- Cs₂Ni₂CoS₄ in Fmmm, no. 69: r2SCAN+rVV10 (remark: another spin order may be lower) magnetic moment 1.00 μB/formula unit
- Mn4FePtPd4 in P4mm: AM05 (remark: not the ground state) magnetic moment 20.69 μB/formula unit
- Li₃LaO in Cmcm, no. 63: r2SCAN meta-GGA magnetic moment 0.00 μB/formula unit
- La₂YMn₃O₉ in Pnma, no. 62: r2SCAN+U (remark: the magnetic order is undecided) magnetic moment 12.0 μB/formula unit
- K₂HgSnTe₄ in I4̄2m, no. 121: HSE06 hybrid DFT magnetic moment 0.00 μB/formula unit
- Ba3Co2O5 in Immm: r2SCAN meta-GGA magnetic moment 0.00 μB/formula unit
- TaWCo4 in F-43m: DFT (PBEsol) (remark: another spin order may be lower) magnetic moment 0.71 μB/formula unit
- CaLa2N in R3m: r2SCAN+rVV10 magnetic moment 0.91 μB/formula unit
- TiW2MoCo8 in P3m1: DFT (PBEsol) (remark: another spin order may be lower) magnetic moment 1.18 μB/formula unit
- HfCoNiSi2 in I-4m2: HSE06 hybrid DFT (remark: other calculations of this phase find no net moment) magnetic moment 1.64 μB/formula unit
- CaThGeTe in P4/mmm: r2SCAN+rVV10 magnetic moment 0.00 μB/formula unit
- ScFeCo₂ in Fm3̄m, no. 225: r2SCAN meta-GGA magnetic moment 5.0 μB/formula unit
- OsInO₄ in P2₁/c, no. 14: optPBE-vdW (remark: other calculations of this phase find no net moment) magnetic moment 0.76 μB/formula unit
- CaAl₂Si₆O₁₆ in P1, no. 1: r2SCAN meta-GGA magnetic moment 0.00 μB/formula unit
- Zr₅GaSn₃ in P6₃/mcm, no. 193: r2SCAN meta-GGA magnetic moment 0.00 μB/formula unit
- Mn4Co4GeSi3 in Pm: r2SCAN meta-GGA magnetic moment 15.94 μB/formula unit
- LaScZn₂ in P4/mmm, no. 123: r2SCAN meta-GGA magnetic moment 0.51 μB/formula unit
- LiLa₂RuO₆ in P2₁/c, no. 14: HSE06 hybrid DFT magnetic moment 0.00 μB/formula unit
- Sr₂MnSn₂O₈ in C2/m, no. 12: r2SCAN+rVV10 magnetic moment 0.00 μB/formula unit
- MnBi in P6₃/mmc, no. 194: DFT-LDA magnetic moment 3.33 μB/formula unit
- LiAgS in Fddd, no. 70: r2SCAN meta-GGA magnetic moment 0.00 μB/formula unit
- Ba₂Ru₃O₁₀ in C2/m, no. 12: r2SCAN meta-GGA magnetic moment 0.00 μB/formula unit
- Nb₅N₂ in C2/c, no. 15: r2SCAN meta-GGA magnetic moment 0.00 μB/formula unit
- α-Bi₂Sn₂O₇ in Cc, no. 9: r2SCAN meta-GGA magnetic moment 0.00 μB/formula unit
- pyrochlore Bi₂Ti₂O₇: r2SCAN meta-GGA magnetic moment 0.00 μB/formula unit
- CrCoNi₂ in P4/mmm, no. 123: LDA (VWN) (remark: another spin order may be lower) magnetic moment 1.18 μB/formula unit
- Tc₃B₄C in P6̄m2, no. 187: r2SCAN meta-GGA magnetic moment 0.00 μB/formula unit
- Au₃AsSe₄ in I4̄2m, no. 121: r2SCAN+D4 magnetic moment 0.00 μB/formula unit
- In₃GaTi₂O₁₀ in P2₁, no. 4: r2SCAN+U magnetic moment 0.00 μB/formula unit
- Na2CaZrF8 in I-4: PBE0 magnetic moment 0.00 μB/formula unit
- Zn₂MoO₄(SO₃) in P2₁, no. 4: HSE06 hybrid DFT magnetic moment 0.00 μB/formula unit
- Zn₇SnGe₈O₂₄ in Pm, no. 6: r2SCANh magnetic moment 0.00 μB/formula unit